Computed values

Compound; Symmetry; Method; Remark; Magnetic moment per formula unit [μB]
Ni3Ti-type Pt3Hf; -; r2SCAN; -; 0.00
PtRuNi2; P4/mmm, #123; r2SCAN; -; 4.4
post-perovskite Fe2O3; -; r2SCAN+U+rVV10; -; 0.00
InNiPd2; P4/mmm, #123; r2SCAN; another spin order may be lower; 0.71
CuKPS4; I-4, #82; PBEsol; "doubtful: the smearing may have much effect on the result; another spin order may be lower"; 0.91
Ni3SeO6; R3, #146; HSEsol; not the ground state; 6.0
In4Ni4Co4ZrHf3; P-43m, #215; r2SCAN; another spin order may be lower; 7.86
RbSrSb; P4/nmm; r2SCAN+rVV10; -; 0.00
Cr2ScTe4; C2/m, #12; HSE12s; -; 7.0
AgRh2Ba6; P-31m, #162; r2SCAN; -; 0.33
RbTiPS5; C2/m; r2SCAN+rVV10; -; 0.00
Ni3SrB; Imma, #74; r2SCAN; -; 0.00